Computed values

Formula & Symmetry & Case & Theory & Surface semilocal ionization energy [eV] & Surface semilocal EA [eV] \\
\hline
AlSbO4 & I41md & (100) surface & r2SCAN+rVV10 & 8.22 & 5.83 \\